Calculated properties

K2HgO2 (001) (I4/mmm)/Ge (100) (Fd-3m) interface, lattice match 3; r2SCAN+rVV10 with HSE06 band edges; valence offset (film less substrate): -2.40 eV; conduction offset (film less substrate): 0.213 eV
Na3AgO2 (001) (Ibam)/BiOF (001) (P4/nmm) interface; r2SCAN+rVV10 with HSE06 band edges; valence offset (film less substrate): 3.97 eV
La2Si2O7 (001) (P2_1/c)/CaGa4O7 (100) (C2/c) interface; r2SCAN+rVV10 with HSE06 band edges; valence offset (film less substrate): 0.62 eV; conduction offset (film less substrate): 3.08 eV
I41/a ZrGeO4(001) on R-3 BaSnF6(01-12); r2SCAN+rVV10 with HSE06 band edges; valence offset (film less substrate): 2.35 eV; conduction offset (film less substrate): 0.423 eV